Computed values

Formula  Space group  System  Method  Remark  Total magnetic moment per cell [μ_B]  Maximum atom-resolved spin moment [μ_B]
Ga2In2P3As  R3m, #160  neutral interstitial H (H_i), 48-atom supercell  SOGGA  doubtful: the moment doesn't fit the electron count, so bands are partly filled on this k-mesh  0.500  0.076